DFT results

Within r²SCAN+D3(BJ), BaPtSi3 [I4mm, No. 107] is found to have an energy of formation of -0.67 eV/atom.